First-principles data

crystal & space group & case & functional & remark & net spin moment of the cell [μB] & largest spin moment on one atom [μB] \\
\hline
trigonal indium gallium aluminum phosphide InGa$_2$Al$_3$P$_6$ & P3m1, No. 156 & neutral Ga vacancy (site 2 of 2), 48-atom cell & PBEsol & doubtful: the moment doesn't fit the electron count, so bands are partly filled on this k-mesh & 1.122 & 0.274 \\